| crystal | space group | method | result |
|---|---|---|---|
| VTi₂GeSi₅ | #107 | PET-OMat-S (machine-learned potential) | unit cell volume 255.5 Å³; number of atoms in the cell 18 |
| ThZrO₄ | #13 | r²SCAN0 | unit cell volume (Z = 2) 161.4 Å³ |
| Ru₂RhAl₃ | #164 | PET-OMat-S (machine-learned potential) | unit cell volume (Z = 1) 81.07 Å³; volume per atom 13.51 Å³ |
| Ag₅InSn | #15 | DFT-r2SCAN | unit cell volume 538.4 Å³; number of formula units Z 4; volume per atom 19.23 Å³ |
| Cu₃Pt₂Ag₄ | #42 | EAM (force field) | unit cell volume (Z = 4) 530.0 Å³ |
| Ta₂NbSn₃Se₆ | #189 | DFT-r2SCAN | unit cell volume 284.6 Å³; number of formula units Z 1; volume per atom 23.71 Å³ |
| Co2Pd | P-3m1 | DFT (LDA) | unit cell volume 34.96 Å³; number of formula units Z 1 |
| Pt₄S | #114 | rMS-RPBEl | unit cell volume 149.3 Å³; number of atoms in the cell 10 |
| tetradymite-type Sb₂Te₂Se | - | r²SCAN+D4 | unit cell volume (hexagonal axes, 15 atoms) 504.9 Å³; volume per atom 33.66 Å³ |
| Zr₂PbGeS₆Se₂ | #8 | rVV10 | unit cell volume (24 atoms) 584.3 Å³; volume per atom 24.34 Å³ |
| ordered In₀.₅Al₀.₅BN₂ | #6 | DFT-PBE | unit cell volume (8 atoms) 83.86 Å³ |
| In3Sb3SeS8 | Cm | MACE-MPA-0+D3(BJ) (machine-learned potential) | unit cell volume (30 atoms) 690.8 Å³ |